Simulation summary

Cs₂HgK₂Sb₂ (#166) | DFT (PBEsol) | ΔHf -0.44 eV per atom
Li₂C₆H₄O₈S₂·2H₂O (#2), hole-type charge carriers | HSE06+SOC (remark: The holes are so heavy that they may hop rather than move in bands, which the calculation assumes) | 900 K Seebeck coefficient when doped to 1e+18 carriers per cubic centimeter 766 uV/K | 900 K Seebeck coefficient when doped to 1e+19 carriers per cubic centimeter 568 uV/K | 900 K Seebeck coefficient when doped to 1e+20 carriers per cubic centimeter 368 uV/K | 900 K Seebeck coefficient when doped to 1e+21 carriers per cubic centimeter 160 uV/K
AuBa₂InO₄ (#123), Cd_In defect, sublattice concentration 1/4 | mBEEF (remark: doubtful: the moment doesn't fit the electron count, so bands are partly filled on this k-mesh) | total spin magnetic moment of the cell 0.781 Bohr magnetons | maximum site-projected spin moment 0.070 Bohr magnetons
copper (#166) | r2SCAN meta-GGA | B0 164 GPa; vs measured: Cu (fcc, Fm-3m): bulk modulus 137 GPa
Au₂Zr (#139) | r2SCAN meta-GGA | logarithmic volume derivative of the magnetic moment 0.85 | bulk modulus 157 GPa
As₂BaRhRu (#119) | r2SCAN meta-GGA | L* value 71 | redness (a*) 5 | CIELAB b* (+ yellow, − blue) 2 | C*ab 6
Cl₇FrPu₂ (#65) | r2SCAN+rVV10 | absolute value of the spin moment μS at the Pu site (SOC included) 4.53 Bohr magnetons
Cd3ZnSe4 (P-43m), Se vacancy, in the growth that favours it most | r2SCAN+rVV10 with HSE06 band edges | formation energy with the Fermi level at midgap 1.33 eV
In₂Ni₂Sc (#164) | r2SCAN meta-GGA | indium 5p occupation number per atom 2.4 | normalized first moment of the occupied In 5p projected density of states about EF -3.06 eV
LiMgHgF6 (C2/c) | r2SCAN meta-GGA | hole mass 2° off [101̄] 3.0 m₀ | hole mass along the b-axis 4.4 m₀ | hole eff. mass (30° from bc-plane normal) 13 m₀
HfS₆Zr (#6), at T = 600 K | r2SCAN+rVV10 | median phonon group velocity (heat-carrying modes, minimum-κ direction) 1.6 km s⁻¹ | median relaxation time τ of the heat carriers in the most thermally resistive direction 41 ps
La2Co2NiPt (Pmma), 1 + 1 superlattice | PET-OMat-S (machine-learned potential) | atomic volume 20.3 Å3/atom
AgGaS₅Zn₃ (#1) | r2SCAN meta-GGA | refractive index for light polarized at θ = 65° from z and φ = 92° from x 2.376 | refractive index for light polarized at θ = 25° from z and φ = −83° from x 2.380 | refractive index for light polarized at θ = 88° from z and φ = −177° from x 2.404
CdIn6Br8 (R-3) | r2SCAN+rVV10 | Vzz at the Cd nucleus 0.33 ×10²¹ V/m² | asymmetry parameter η of the Cd EFG tensor 0.00 | Vzz at the In nucleus -3.97 ×10²¹ V/m² | asymmetry parameter η of the In EFG tensor 0.48 | absolute value of the nuclear quadrupole coupling constant of indium 74.2 MHz | highest pure quadrupole resonance frequency of indium 12.1 MHz
Heusler ErInPd₂, (110) surface plane, thickness t = 9.4 Å | DFT (PBEsol) | net magnetization 0.64 μ_B/atom
AgIrO₆Pt (#163) | r2SCAN meta-GGA | oxygen 2p occupation number per atom 4.8 | normalized first moment of the occupied O 2p projected density of states about EF -4.15 eV